DFT results

B<sub>8</sub>O in Pm, at 300 K
functional: r2SCAN
cubic anharmonic force as a percentage of the harmonic force at classical thermal displacements: 11
Γ<sub>4ph</sub> as a percentage of Γ<sub>total</sub> for heat-carrying phonons: 1
off-diagonal contribution to lattice thermal conductivity in percent: 0.00

cesium gadolinium cadmium selenide CsGdCdSe<sub>3</sub> in Cmcm, at 300 K
functional: r2SCAN+rVV10
cubic anharmonic force as a percentage of the harmonic force at classical thermal displacements: 21
Γ<sub>4ph</sub> as a percentage of Γ<sub>total</sub> for heat-carrying phonons: 16
off-diagonal contribution to lattice thermal conductivity in percent: 6

rubidium palladium fluoride Rb<sub>2</sub>PdF<sub>6</sub> in P6<sub>3</sub>mc, at 300 K
functional: r2SCAN
cubic anharmonic force as a percentage of the harmonic force at classical thermal displacements: 20
Γ<sub>4ph</sub> as a percentage of Γ<sub>total</sub> for heat-carrying phonons: 24
off-diagonal contribution to lattice thermal conductivity in percent: 24

yttrium gold tin sulfide YAuSnS<sub>3</sub> in Pnma, at 300 K
functional: r2SCAN
cubic anharmonic force as a percentage of the harmonic force at classical thermal displacements: 20
Γ<sub>4ph</sub> as a percentage of Γ<sub>total</sub> for heat-carrying phonons: 17
off-diagonal contribution to lattice thermal conductivity in percent: 11